DFT results

trigonal V2PtS4Se2 (P3m1) by r2SCAN+rVV10 (remark: another spin order may be lower) → M_tot per f.u. 2.11 μB
tetragonal Cu2MnSbS4 (I-42m) by r2SCAN+rVV10 → M_tot per f.u. 4.12 μB
orthorhombic indium(I) chloride (Pnma) by DFT-PBE → M_tot per f.u. 0.00 μB
monoclinic HfRe2N6 (C2/c) by r2SCAN+rVV10 → M_tot per f.u. 0.00 μB
triclinic Rb2PbCrBr6 (P-1) by r2SCAN+rVV10 → M_tot per f.u. 0.00 μB
monoclinic bismuth niobate (P2/c) by DFT-r2SCAN → M_tot per f.u. 0.00 μB
trigonal Ca9Ge3N2 (P-3m1) by DFT-r2SCAN → M_tot per f.u. 0.95 μB
tetragonal Sr2GdInS4 (I4/mmm) by DFT-PBE → M_tot per f.u. 0.00 μB
tetragonal SrMnSO2 (P4/mmm) by DFT (LDA) → M_tot per f.u. 0.00 μB
trigonal Co6NiGe2Si2 (P3m1) by DFT-PBEsol (remark: another spin order may be lower) → M_tot per f.u. 2.43 μB
tetragonal MgCdZn2S4 (P-4m2) by DFT-r2SCAN → M_tot per f.u. 0.00 μB
tetragonal Mn4AuZn (P4/mmm) by DFT-r2SCAN → M_tot per f.u. 0.00 μB
tetragonal Be2SnSiP4 (I-4) by r2SCAN+rVV10 → M_tot per f.u. 0.00 μB
Ru2BeGe (Fm-3m) by DFT-r2SCAN → M_tot per f.u. 0.00 μB
orthorhombic CdMnS2 (Pmm2) by DFT-HSE06 (remark: not the ground state) → M_tot per f.u. 5.0 μB
Ca6BiAsN2 (Fm-3m) by DFT-r2SCAN → M_tot per f.u. 0.00 μB
CuTa2Te4 (C2/m) by DFT-r2SCAN → M_tot per f.u. 0.00 μB
Ag2InBS4 (I-4) by DFT-r2SCAN → M_tot per f.u. 0.00 μB
tetragonal Ba2TbNbO6 (I4/m) by r2SCAN+SOC (remark: other calculations of this phase find no net moment) → M_tot per f.u. 5.97 μB
monoclinic SrPdMnSiGe (C2) by DFT-PBEsol (remark: another spin order may be lower) → M_tot per f.u. 2.93 μB
trigonal HgPdCl6 (P-31c) by r2SCAN+rVV10 → M_tot per f.u. 0.00 μB
orthorhombic LaRh2Zn (Cmcm) by DFT-r2SCAN → M_tot per f.u. 0.00 μB
cubic Rh3SnB (Pm-3m) by DFT-r2SCAN → M_tot per f.u. 0.00 μB
triclinic MgNb2Si (P-1) by DFT-r2SCAN → M_tot per f.u. 0.00 μB
trigonal Ca2YOF5 (P3m1) by DFT-r2SCAN → M_tot per f.u. 0.00 μB
Ta2Te (P4/nmm) by DFT-PBE → M_tot per f.u. 0.00 μB
rhombohedral Cs8AuTl3In8 (R-3c) by DFT-r2SCAN → M_tot per f.u. 0.00 μB
trigonal Mg2TaO4 (P3m1) by DFT-r2SCAN → M_tot per f.u. 0.00 μB
monoclinic BaPdSn (P21/c) by DFT-r2SCAN → M_tot per f.u. 0.00 μB
hexagonal Ti2VC3 (P63/mmc) by DFT-r2SCAN → M_tot per f.u. 0.62 μB
orthorhombic MgCo2B2 (Fddd) by DFT-r2SCAN → M_tot per f.u. 0.00 μB
mawsonite Cu6Fe2SnS8 by DFT-r2SCAN → M_tot per f.u. 0.00 μB